First-principles data

At the r²SCAN level, FeGe2La6S14 (No. 143) shows a B_0 of 64 GPa.